Computed values

Crystal  Symmetry  Theory  Result
LiIn₅S₄Se₄  P4̄2m, no. 111  DFT-r2SCAN  unit cell volume 376.7 Å³; number of atoms in the cell 14; volume per atom 26.91 Å³
SbCl₅  P6₃/mmc, no. 194  r2SCAN+rVV10  unit cell volume (12 atoms) 367.7 Å³; volume per atom 30.64 Å³